Computed values

Q: What does r²SCAN+rVV10 give for La5Sb4Te [Immm]?
A: The G is 33.3 GPa, the E is 83.9 GPa, the Poisson coefficient is 0.26, the ρ is 6.28 g/cm3, the bulk modulus B is 58.2 GPa and the universal anisotropy index A^U is 1.7.

Task: estimate the DFT-r2SCAN result for copper sulfide (CuS2) [Pnnm].
Answer: C_abs/V of a small sphere in water (400–700 nm) 22 μm²/μm³ and C_abs/V of a small sphere in water (700–1350 nm) 19 μm²/μm³

Q: What does r²SCAN+U give for BaFe2(PO4)2 [P1] (at T = 300 K)?
A: The phonon frequency below which 50% of the heat is carried is 61 cm⁻¹ and the phonon frequency below which 90% of the heat is carried is 253 cm⁻¹.

Task: estimate the r²SCAN+rVV10 result for AgIn3P2Se2 [P-4m2].
Answer: energy separation ΔE to the next valence band 0.00 eV

Q: What does SevenNet-0 (machine-learned potential) give for a neutral Ag-on-Ca antisite (AgCa) in Ca-Ag-Ga-Sn compound Ca2AgGa6Sn [P-4m2] (30-atom supercell, referenced to the pure elements)?
A: The defect formation enthalpy ΔHf is 2.36 eV.

Task: estimate the r²SCAN+rVV10 result for monoclinic V2O5(001) with a trigonal SnS2(0001) overlayer.
Answer: separation work 0.193 J m⁻², shortest nearest-neighbour distance across the interface 3.16 Å and interface dipole -0.523 eV

Task: estimate the DFT-HSE06 result for Magnéli phase V8O15.
Answer: effective density of states for holes at T = 300 K 9.9e+19 cm⁻³

Task: estimate the DFT-r2SCAN result for NbRhPdPt [I-4m2].
Answer: interband imaginary permittivity ε″ at 3 eV 46 and interband imaginary permittivity ε″ at 5 eV 7.3

Q: What does DFT-r2SCAN give for the Sr-Pd-In compound SrPd3In2 [P6/mmm]?
A: The width of the energy range where the principal components of Re ε differ in sign is 0.00 eV and the mean interband ε″ (800–2500 nm) is 28.

Task: estimate the r²SCAN with HSE06 band edges result for a substitutional O impurity at the P site (OP) in Ga4As3P [P-43m].
Answer: ZPL (e⁻ capture at q = 0) 0.86 eV, relaxation energy for electron capture in charge state 0 0.62 eV, average phonon energy for electron capture in charge state 0 7 meV, lower-bound estimate of the Huang–Rhys parameter S for electron trapping in charge state 0 88.9 and classical activation energy for non-radiative electron capture by a centre of charge 0 0.02 eV

Q: What does r²SCAN+rVV10 give for RbF·2H2O [Pmc2_1]?
A: The Vzz(Rb) is -2.07 ×10²¹ V/m², the Rb quadrupolar asymmetry parameter ηQ is 0.47, the magnitude of e²qQ/h at the Rb site is 6.69 MHz, the highest NQR transition frequency for Rb is 3.47 MHz, the Vzz(F) is 1.28 ×10²¹ V/m² and the F quadrupolar asymmetry parameter ηQ is 0.57.

Task: estimate the r²SCAN+U result for SrNi3(CO3)4 [R32] (at 600 K).
Answer: lattice thermal conductivity κL 1.5 W/m-K, phonon thermal conductivity of the isotopically pure crystal 1.5 W/m-K, lattice thermal conductivity κL for 100 nm grains 1.5 W/m-K, thermal diffusivity of the lattice 0.46 mm²/s, isochoric heat capacity per unit volume 3.33 MJ/(m³ K) and anharmonic phonon line width in % of frequency (heat-capacity-weighted average) 5.8

Task: estimate the r²SCAN with HSE06 band edges result for Co2Si on GaN(000-1) (remark: this method failed its lab check).
Answer: Schottky barrier height for electrons 1.07 eV and Schottky barrier height for holes 2.08 eV

Q: What does r²SCAN+rVV10 give for C12H8FN3 [P-1]?
A: The energy separation ΔE to the next valence band is 0.01 eV.

Task: estimate the PBEsol+D3 result for Mg5SeTe4 [I-4m2].
Answer: calculated minimum vertical band gap 2.371 eV

Task: estimate the DFT-r2SCAN result for silver copper platinum oxide (Ag2CuPtO4) [P2/m] (at T = 300 K).
Answer: cubic force at classical thermal amplitudes (% of harmonic) 15, percentage of the inverse lifetime of heat-carrying phonons due to four-phonon collisions 27 and coherence contribution to lattice thermal conductivity in percent 6